Computed values

According to HSE12s, TaZnAl2 [I-4m2, #119] has a cell volume of 125.3 Å³, a number of atoms in the cell of 8 and a volume per atom of 15.67 Å³.
According to PBE, SrCaTi2O6 [Cmcm] has a cell volume (40 atoms) of 474.3 Å³ and a volume per atom of 11.86 Å³.
According to rev-vdW-DF2, ordered W0.25Mo0.75Te2 [Imm2, #44] has a cell volume of 609.0 Å³ and a number of atoms in the cell of 24.
According to r2SCAN, Na2Sr2Cd15 [R-3m, #166] has a cell volume (hexagonal axes, Z = 3) of 1365 Å³.
At the r²SCANh level, matlockite-type BiOI shows a cell volume of 153.1 Å³, a number of formula units Z of 2 and a volume per atom of 25.52 Å³.
At the PBEsol level, ordered Cd0.8Hg0.2O [I4/m, #87] shows a cell volume (20 atoms) of 265.1 Å³ and a volume per atom of 13.26 Å³.
According to PBEsol, TeN2 [Fd-3m, #227] has a cell volume of 669.8 Å³ and a number of atoms in the cell of 24.
At the r2SCAN level, CaB2O2S2 [R-3] shows a cell volume (hexagonal axes, Z = 9) of 1099 Å³.
According to HSEsol+SOC, SrCaMgTeO6 [Cm] has a cell volume of 235.6 Å³ and a number of formula units Z of 2.
According to r2SCAN, Y5Si3C [P63/mcm, #193] has a cell volume (Z = 2) of 400.0 Å³.
At the PET-OMAD-S (machine-learned potential) level, SnAs [P63/mmc, #194] shows a cell volume of 94.98 Å³ and a number of formula units Z of 2.
At the r²SCAN+D3(BJ) level, SiAsH [R3m, #160] shows a cell volume (hexagonal axes, 9 atoms) of 172.3 Å³ and a volume per atom of 19.15 Å³.
At the r2SCAN level, SrBeI4 [Pnma, #62] shows a cell volume (Z = 4) of 995.0 Å³ and a volume per atom of 41.46 Å³.
According to PET-MAD-S 1.6+D3(BJ) (machine-learned potential), Ag3Cl2Br [Immm, #71] has a cell volume (12 atoms) of 261.3 Å³.
At the LDA level, PtPd2 [Immm] shows a cell volume of 86.25 Å³ and a number of formula units Z of 2.
According to LDA, InAl7N5AsP2 [Pm, #6] has a cell volume (Z = 1) of 226.2 Å³.
At the SG4 level, Sr4Au4BiSb3 [P-43m, #215] shows a cell volume (Z = 1) of 336.5 Å³ and a volume per atom of 28.05 Å³.
According to PET-OMAD-S (machine-learned potential), Ag2HgGeTe2S2 [C2, #5] has a cell volume of 424.1 Å³ and a number of atoms in the cell of 16.
At the r²SCAN+rVV10 level, CrRhO3 [R3c] shows a cell volume (hexagonal axes, Z = 6) of 301.5 Å³.
At the BEEF-vdW level, Cd4As2I3 [Pa-3] shows a cell volume of 2419 Å³ and a number of atoms in the cell of 72.
At the PBEsol+D3 level, Mg2CdZnTe4 [Pmm2] shows a cell volume of 249.5 Å³ and a number of formula units Z of 1.
According to PBEsol, VNbSe4 [P21/c, #14] has a cell volume (Z = 2) of 238.6 Å³.
At the SOGGA level, NiCu8 [I4/mmm] shows a cell volume of 199.7 Å³, a number of atoms in the cell of 18 and a volume per atom of 11.09 Å³.
According to r2SCAN, Ti2NbRu6Al3 [P-3m1, #164] has a cell volume of 169.1 Å³ and a number of formula units Z of 1.